orthorhombic Cs2Ba2TiNb2O10 (Cmce); r2SCAN; unit cell volume 1149 Å³; number of atoms in the cell 68
RhZn2 (Pnma); r2SCAN; unit cell volume 162.1 Å³; number of formula units Z 4; volume per atom 13.51 Å³
LaAsTe (Pnma); HSE06; unit cell volume 341.2 Å³; number of atoms in the cell 12
SrAl2TiO6 (P4/mmm); MACE-MPA-0 (machine-learned potential); unit cell volume 101.3 Å³; number of formula units Z 1
triclinic KBa2MnCl8 (P-1); r2SCAN+U+rVV10; unit cell volume (Z = 1) 333.4 Å³
orthorhombic Al5Bi3Se3 (Pmm2); HSE06; unit cell volume (Z = 1) 331.1 Å³
monoclinic Mg2Zn8Se2Te5S3 (Pm); PBEsol; unit cell volume 494.8 Å³; number of atoms in the cell 20; volume per atom 24.74 Å³
alpha-Mg2C3; rSCAN; unit cell volume (10 atoms) 124.0 Å³
orthorhombic MgSc5Cu3Ni3 (Imm2); HSE06; unit cell volume (24 atoms) 391.3 Å³
monoclinic WMo2GeSi5 (Cm); r2SCAN; unit cell volume (18 atoms) 246.1 Å³
cubic DyGa3 (Pm-3m); r2SCAN; unit cell volume (Z = 1) 75.72 Å³
orthorhombic KAg2TaS4 (Ama2); r2SCAN+rVV10; unit cell volume (32 atoms) 852.5 Å³
trigonal PdNi (P-3m1); MACE-MPA-0 (machine-learned potential); unit cell volume 53.52 Å³; number of atoms in the cell 4; volume per atom 13.38 Å³
RbHI2 (I4/mcm); PBEsol; unit cell volume (16 atoms) 585.7 Å³
orthorhombic BaNiPb2 (Cmcm); HSE06; unit cell volume (Z = 4) 450.3 Å³; volume per atom 28.14 Å³
Ba2Pt (R-3m); SevenNet-l3i5 (machine-learned potential); unit cell volume (hexagonal axes, Z = 3) 441.1 Å³; volume per atom 49.01 Å³